DFT (r2SCAN) run on hexagonal PbPt finished: volume of the unit cell (4 atoms) = 89.28 Å³